DFT results

MnFe intermetallic (Pm-3m) by DFT-LDA (remark: other calculations of this phase find no net moment) => net moment per formula unit 2.94 μB
sodium silver zirconium fluoride (NaAgZr<sub>2</sub>F<sub>11</sub>) (P-1) by GGA-PBE => net moment per formula unit 1.00 μB
pyrite-type PtP<sub>2</sub> (Pa-3) by r2SCAN+rVV10 => net moment per formula unit 0.00 μB
Co<sub>3</sub>NiAl<sub>4</sub> intermetallic (Im-3m) by MS-B86bl (remark: another spin order may be lower) => net moment per formula unit 1.61 μB
Sc29S35 (R-3) by r²SCAN => net moment per formula unit 0.00 μB
Mg<sub>16</sub>Ge<sub>10</sub>Si<sub>6</sub>AsN<sub>31</sub> (P1) by r²SCAN => net moment per formula unit 0.00 μB
scheelite-type ReAgO<sub>4</sub> by r2SCAN+rVV10 => net moment per formula unit 0.00 μB
β-SrCN2 (R-3m) by GGA-PBEsol => net moment per formula unit 0.00 μB
sodium cerium yttrium fluoride (Na<sub>2</sub>CeYF<sub>8</sub>) (I-4m2) by r2SCAN+U => net moment per formula unit 1.00 μB
iron aluminum oxide (FeAl<sub>2</sub>O<sub>4</sub>) (Fd-3m) by revTPSS (remark: in its own antiferromagnetic order) => net moment per formula unit 0.00 μB
manganese zinc cobalt nitride (MnZn<sub>6</sub>CoN<sub>2</sub>) (I4/mmm) by PBEsol+SOC (remark: doubtful; another spin order may be lower) => net moment per formula unit 1.20 μB
Fe3Zn (Cmmm) by r²SCAN (remark: the magnetic order is undecided) => net moment per formula unit 0.00 μB
strontium hafnium manganese oxide (Sr<sub>3</sub>HfMn<sub>2</sub>O<sub>9</sub>) (P4mm) by HSE => net moment per formula unit 0.00 μB
Hg3SO4 (P2/c) by r2SCAN+rVV10 => net moment per formula unit 0.00 μB
GeSiH<sub>2</sub>F<sub>6</sub> (R3m) by rev-vdW-DF2 => net moment per formula unit 0.00 μB
GaSnSb (I4mm) by r2SCAN+rVV10 => net moment per formula unit 0.00 μB
tantalum platinum carbide (Ta<sub>3</sub>Pt<sub>4</sub>C) (P6<sub>3</sub>/m) by r²SCAN (remark: the magnetic order is undecided) => net moment per formula unit 1.23 μB
cobalt rhodium sulfide (Co<sub>2</sub>RhS<sub>4</sub>) (Imma) by r²SCAN => net moment per formula unit 0.00 μB
NiWO4 (P2/c) by mBEEF (remark: other calculations of this phase find no net moment) => net moment per formula unit 2.00 μB
LaMg<sub>4</sub>Pd intermetallic (Pmma) by r²SCAN => net moment per formula unit 0.00 μB
cesium cadmium fluoride (Cs<sub>3</sub>Cd<sub>2</sub>F<sub>7</sub>) (P2<sub>1</sub>/m) by r2SCAN+rVV10 => net moment per formula unit 0.00 μB
η-MgZn2 (P63/mmc) by GGA-PBEsol => net moment per formula unit 0.00 μB
rubidium uranium oxide (Rb<sub>2</sub>UO<sub>4</sub>) (I4/mmm) by GGA-PBE => net moment per formula unit 0.00 μB
TiTa<sub>3</sub>Co<sub>2</sub> intermetallic (Fmm2) by r²SCAN => net moment per formula unit 0.00 μB